formula	space group	system	theory	remark	energy referenced to the calculation started from parallel spins [meV per Fe atom]
FeIr2	C2/m	spins up-up-down	LDA	doubtful	-3.081
FeNi₂Se₄	C2/m	up-up-down spin configuration	r²SCAN	doubtful	136.4